Simulation summary

Q: What does r2SCAN with independent particles and HSE06's gap, at long wavelengths give for Al2Ga4O9 (P-3c1)?
A: The long-wave birefringence by independent particles is 0.024 and the long-wave refractive index by independent particles is 1.85.

Task: estimate the r2SCAN with independent particles and HSE06's gap, at long wavelengths result for LiSeSi (P-3m1).
Answer: long-wave birefringence by independent particles 0.073 and long-wave refractive index by independent particles 2.66